compound & symmetry & system & theory & result \\
\hline
γ-tellurium(IV) oxide & No. 19 & fluorine dopant on an oxygen site, lattice site 4a (0.17 0.25 0.22), growth environment most favourable for its incorporation & r2SCAN with HSE06 band edges & formation energy with Fermi level at valence band top (charge +1) -1.77 eV; formation energy with Fermi level at valence band top (charge 0) 1.27 eV; formation energy with Fermi level at valence band top (charge -1) 3.73 eV \\
Sc$_{2}$ZrAs$_{3}$ & No. 139 & - & r2SCAN meta-GGA & calculated band gap 0.00 eV \\